Computed values

1. Cs2ZrF6 (cesium hexafluorozirconate) [P-3m1, trigonal], Sc_Zr, under the most favorable growth conditions for the defect: r2SCAN with HSE06 band edges (remark: further charges may be stable) formation energy at the VBM for charge state 0 0.38 eV, formation energy at the VBM for charge state -1 3.90 eV
2. CaTiSiO5 [C2/c], Al on Ti's site, in the growth that favours it most: r2SCAN with HSE06 band edges formation energy at the VBM for charge state +2 -0.66 eV, formation energy at the VBM for charge state 0 1.45 eV, formation energy at the VBM for charge state -1 2.67 eV
3. strontium copper oxide (SrCu2O4) [I41/a, tetragonal], Fe_Cu, chemical potentials set by the host's decomposition products: r2SCAN with HSE06 band edges (remark: further charges may be stable) formation energy at the VBM for charge state +1 -0.91 eV
4. α-germanium nitride, Ge_i, chemical potentials set by the host's decomposition products: r2SCAN with HSE06 band edges formation energy at the VBM for charge state +2 -1.62 eV, formation energy at the VBM for charge state 0 4.25 eV, formation energy at the VBM for charge state -1 7.90 eV
5. orthorhombic distrontium silicide [Pnma, orthorhombic], Si_i, under the most favorable growth conditions for the defect: r2SCAN with HSE06 band edges formation energy at the VBM for charge state +4 1.61 eV, formation energy at the VBM for charge state +3 1.21 eV, formation energy at the VBM for charge state +2 0.89 eV, formation energy at the VBM for charge state +1 1.20 eV, formation energy at the VBM for charge state -1 2.37 eV, formation energy at the VBM for charge state -2 3.23 eV
6. scandium indium sulfide (ScInS2) [R-3m, rhombohedral], Zr_Sc, under the most favorable growth conditions for the defect: r2SCAN with HSE06 band edges formation energy at the VBM for charge state +1 -0.54 eV, formation energy at the VBM for charge state 0 0.29 eV
7. gold aluminum telluride (AuAlTe2) [P42/m, tetragonal], H_i, under the most favorable growth conditions for the defect: r2SCAN+rVV10 with HSE06 band edges formation energy at the VBM for charge state +1 0.72 eV, formation energy at the VBM for charge state 0 1.89 eV, formation energy at the VBM for charge state -1 3.10 eV
8. HfAs8O18 [C2/c, monoclinic], C_O, 8f site at (0.05, 0.46, 0.15), most favorable growth conditions for the defect: r2SCAN with HSE06 band edges formation energy at the VBM for charge state +4 0.32 eV, formation energy at the VBM for charge state +3 1.39 eV, formation energy at the VBM for charge state +2 2.28 eV, formation energy at the VBM for charge state +1 3.96 eV, formation energy at the VBM for charge state -2 12.78 eV
9. C16H12K2O6 [P21/c, monoclinic], V_H, Wyckoff position 4e at (0.19, 0.71, 0.24), chemical potentials fixed by the host's decomposition products: r2SCAN+rVV10 with HSE06 band edges formation energy at the VBM for charge state +1 0.20 eV, formation energy at the VBM for charge state 0 2.27 eV, formation energy at the VBM for charge state -1 5.60 eV
10. PtO2 [P63mc], interstitial Cu, in equilibrium with the phases into which the crystal would decompose: r2SCAN+rVV10 with HSE06 band edges (remark: further charges may be stable) formation energy at the VBM for charge state +1 1.34 eV, formation energy at the VBM for charge state 0 3.75 eV
11. ordered Ga0.5Al0.5P [R3m, rhombohedral], V_Ga, under the most favorable growth conditions for the defect: r2SCAN with HSE06 band edges (remark: further charges may be stable) formation energy at the VBM for charge state -3 7.38 eV
12. PbUO4 (lead uranate) [Pbcm, orthorhombic], Tl_Pb, under the most favorable growth conditions for the defect: r2SCAN with HSE06 band edges formation energy at the VBM for charge state +1 0.11 eV, formation energy at the VBM for charge state 0 1.28 eV, formation energy at the VBM for charge state -1 1.97 eV